{"formula": "cadmium germanium nitride (CdGeN₂)", "sg": "I4̄2d, #122", "xc": "r2SCAN", "bulk modulus K [GPa]": 163}
{"formula": "La4Cu3O4Se4", "sg": "I-42m", "xc": "r2SCAN", "remark": "metallic, and in good metals electrons carry most of the heat", "K/G": 1.99, "longitudinal speed of sound [km s⁻¹]": 4.39, "transverse speed of sound [km s⁻¹]": 2.41, "average sound velocity [km s⁻¹]": 2.69, "Debye temperature TD [K]": 299, "minimum lattice thermal conductivity [W/m·K]": 0.72}
{"formula": "CdPbLi₂O₄", "sg": "I4̄2m, #121", "xc": "r2SCAN", "number of 2p electrons per oxygen atom in filled states": 5.1, "band center ε_2p − E_VBM of occupied O states [eV]": -1.42}
{"formula": "SnNi₂Sb", "case": "(010) film, thickness ≈ 10 Å, indices referred to the ordered cell, Au substituted for the outermost Sn", "xc": "PBEsol", "average nearest-neighbour interatomic distance [Å]": 2.505, "distance between the outermost atomic planes [Å]": 8.938, "nearest-neighbor distance between a substituted site and the rest of the film [Å]": 2.524}
{"formula": "cubic GeTe (110) deposited on cubic BAs (110)", "xc": "r²SCAN+rVV10 with HSE06 band edges", "valence band lineup (GeTe measured from BAs) [eV]": 0.217, "conduction band lineup (GeTe measured from BAs) [eV]": -1.26}
{"formula": "CrSe₂O₆", "sg": "P2₁/c, #14", "xc": "r²SCAN+U", "mh* (6° from c*) [m0]": 2.8, "b-axis hole effective mass [m0]": 5.8, "m* of holes at 6° from the a-axis [m0]": 5.9}
{"formula": "Ga₉Mn₂", "sg": "P2₁/c, #14", "xc": "r2SCAN", "Fermi-level density of states [per eV per atom]": 0.32}
{"formula": "YbLuCo4", "sg": "I-4m2", "xc": "HSE06", "D(E) averaged from about 0.4 eV below to about 0.4 eV above EF [states/eV per atom]": 0.306, "DOS spin polarization near EF [%]": -23.26, "largest single-site spin moment (m_max) [μB]": 1.812}